Calculated properties

- SrHg2Sn2 (I4/mmm): PET-OMAD-S (machine-learned potential) unit cell volume 275.7 Å³, number of atoms in the cell 10
- AuTe2Cl (Cmcm, #63): PET-OMat-S (machine-learned potential) unit cell volume (16 atoms) 453.6 Å³, volume per atom 28.35 Å³
- Sn2CaBa (Pmmn, #59): DFT-r2SCAN unit cell volume 280.4 Å³, number of formula units Z 2
- Hf3ScMg4N8 (R-3m, #166): DFT-r2SCAN unit cell volume (hexagonal axes, 48 atoms) 534.2 Å³
- GaSr2O4 (I4/mmm, #139): DFT-PBEsol unit cell volume (14 atoms) 187.7 Å³
- NiTi4H5 (Imm2, #44): DFT-r2SCAN unit cell volume 178.2 Å³, number of formula units Z 2
- TiLaO3 (R-3c, #167): r²SCAN+U unit cell volume (hexagonal axes) 375.9 Å³, number of formula units Z 6, volume per atom 12.53 Å³
- LaRh2Zn2B (P4/mmm): HSE12s unit cell volume (Z = 1) 98.53 Å³
- K2O (Fm-3m, #225): DFT-r2SCAN unit cell volume (12 atoms) 258.8 Å³, volume per atom 21.57 Å³
- AgLaSeS (P3m1, #156): rMS-RPBEl unit cell volume 330.5 Å³, number of formula units Z 3
- Ni4Y3As4 (Immm, #71): DFT-r2SCAN unit cell volume (22 atoms) 375.8 Å³
- Mn2BaP2 (I4/mmm, #139): DFT-r2SCAN unit cell volume (Z = 2) 213.0 Å³
- MgSc2MoO6 (R3): DFT-r2SCAN unit cell volume (hexagonal axes, Z = 3) 338.7 Å³
- face-centered cubic Ru: DFT-r2SCAN unit cell volume 54.21 Å³, number of atoms in the cell 4
- Zn2SeTe (P3m1, #156): PET-OMat-S (machine-learned potential) unit cell volume 106.4 Å³, number of formula units Z 1
- Cd2AgK3F9 (P-3m1, #164): DFT-r2SCAN unit cell volume (Z = 1) 250.7 Å³, volume per atom 16.71 Å³
- Na3Sr3Bi2P (P-62m): r²SCAN+rVV10 unit cell volume 274.1 Å³, number of formula units Z 1
- Rh2MnS4 (Fd-3m, #227): DFT-r2SCAN unit cell volume (Z = 8) 1004 Å³
- UIn2Cl6 (P2_1/c, #14): r²SCAN+U unit cell volume (Z = 2) 607.5 Å³, volume per atom 33.75 Å³
- PdCd (Pm-3m, #221): DFT-r2SCAN unit cell volume (2 atoms) 34.03 Å³, volume per atom 17.01 Å³
- Ru3Ti2Ta (P4/mmm, #123): DFT (LDA) unit cell volume 85.60 Å³, number of atoms in the cell 6
- ordered GaSb0.25As0.75 (P3m1, #156): DFT-r2SCAN unit cell volume 194.3 Å³, number of atoms in the cell 8
- Sr2LiNS (P4/mmm, #123): DFT-r2SCAN unit cell volume (Z = 1) 103.8 Å³
- Ga2AlP3 (P63mc): PET-MAD-S 1.6+D3(BJ) (machine-learned potential) unit cell volume 240.9 Å³, number of atoms in the cell 12
- AlYO3 (Ia-3, #206): DFT-r2SCAN unit cell volume 1866 Å³, number of atoms in the cell 160, volume per atom 11.66 Å³
- HfZr2Pd (P4/mmm): SevenNet-0 (machine-learned potential) unit cell volume 83.72 Å³, number of atoms in the cell 4, volume per atom 20.93 Å³
- Al6MoTi (P4/mmm, #123): PET-OMAD-S (machine-learned potential) unit cell volume (8 atoms) 120.8 Å³
- PdAg2Cl4 (P4/mmm, #123): DFT-r2SCAN unit cell volume 158.3 Å³, number of atoms in the cell 7
- NiW2B2 (P4/mbm, #127): DFT-r2SCAN unit cell volume (10 atoms) 103.1 Å³
- AlGa4InP6 (R3, #146): r²SCAN+D3(BJ) unit cell volume (hexagonal axes) 751.4 Å³, number of formula units Z 3
- ZnY3LiAs4 (R3m, #160): r²SCAN+rVV10 unit cell volume (hexagonal axes, Z = 3) 592.6 Å³
- Ca2CdI2Br4 (C2/m): r²SCAN+D3(BJ) unit cell volume (18 atoms) 614.3 Å³, volume per atom 34.13 Å³